DFT results

Crystal & Space group & System & Theory & Proportion of lattice thermal conductivity due to interband phonon tunnelling at 300 K (Boltzmann transport, HSE06, modified mass for one element) [%] & HSE06-BTE ratio of four-phonon to total scattering for heat-conducting modes at T = 300 K, with the mass of one atomic species altered [%] & MFP above which phonons carry half of the heat at 300 K (HSE06 Boltzmann transport, mass of one element altered) [nm] & κL along a at 300 K (HSE06 BTE, one element's mass changed) [W/m-K] & HSE06 phonon thermal conductivity in the b direction at 300 K from Boltzmann transport theory with one element's mass artificially altered [W/m-K] & c-axis lattice thermal conductivity κl at T = 300 K from Boltzmann transport with the HSE06 hybrid functional and a modified mass for one element [W/m-K] \\
\hline
AlGaO₃ & R3̄ & temperature: 300, mass of: Ga, mass: 50.9 & Boltzmann equation in the hybrid HSE06, with Ga's mass set to 50.9 & 2.73 & 3.7 & 50.5 & 17.03 & 17.03 & 19.32 \\